First-principles data

Formula; Symmetry; System; Method; Remark; Photon energy at which absorption reaches 1 per μm [eV]
NaInS2; R-3m; -; r2SCAN with independent particles and HSE06's gap, where absorption reaches 1 per μm; by direct transitions alone, 0.83 eV above the indirect gap; 3.72
Y2Ti2O5S2; I4/mmm; -; r2SCAN with independent particles and HSE06's gap, where absorption reaches 1 per μm; 0.84 eV above the gap; 2.80
MgRb4Cl6; #167; gap: HSE06, wavelength: 589, thickness: 500; r2SCAN+rVV10 with independent particles and HSE06's gap, where absorption reaches 1 per μm; -; 6.29
ZnMg2Te3; #9; -; r2SCAN with independent particles and HSE06's gap, where absorption reaches 1 per μm; -; 2.89
CdAlSbTe; R3m; -; r2SCAN with independent particles and HSE06's gap, where absorption reaches 1 per μm; -; 2.10
ZnAg2SiSe4; #82; gap: own, wavelength: 589, thickness: 500; r2SCAN with independent particles and r2SCANh's gap, where absorption reaches 1 per μm; -; 2.18
4H-ZnS; P63mc; -; r2SCAN with independent particles and HSE06's gap, where absorption reaches 1 per μm; -; 3.44